r²SCAN+rVV10 gives C26H32Cl2N4NiO2 in P-1, no. 2 an energy separation between the spin-up and spin-down valence band maxima of 0.39 eV and a CBM offset between the two spin channels of 0.85 eV.
r²SCAN+rVV10 gives NaLi3TiSe4 in P-43m a distance to the convex hull of 41 meV per atom, an E_coh per atom of 3.75 eV/atom and a calculated density of 2.95 g/cm^3.
PBEsol gives AgCdAlTe3 in Cm, no. 8 ((001) in-plane biaxial strain of +1.6%) (remark: doubtful) a directionally averaged hole effective mass (harmonic mean) of 0.161 m_0.
r²SCAN, of the electrons alone, at long wavelengths predicts that Ba2Hf7O16 in R-3, no. 148 has a birefringence δ of 0.043 and a refractive index n of 2.087.
PET-OMAD-S (machine-learned potential) predicts that TiNbGe in P4/nmm, no. 129 (remark: without LO-TO splitting) has a maximum zone-center phonon frequency (no LO-TO splitting) of 351 cm⁻¹.
SOGGA predicts that PtCo3B2 in Fmm2, no. 42 has a DOS within ~0.2 eV of EF of 1.143 states/eV per atom, a spin polarization around the Fermi energy of -56.93 % and a highest spin magnetic moment among all atomic sites of 1.083 μB.
r²SCAN+rVV10 predicts that Ba2Cd2Sb3 in C2/m, no. 12 has a me* of 0.25 m_0.
r²SCAN shifted to the HSE06 gap gives PrGdAg2O4 in P-3m1, no. 164 a long-wavelength refractive index of 2.09, an electronic dielectric constant of 4.35, an index of refraction at 589 nm of 2.16, a long-wavelength Δn of 0.070, a Δn(589 nm) of 0.091 and an Abbe number Vd of 19.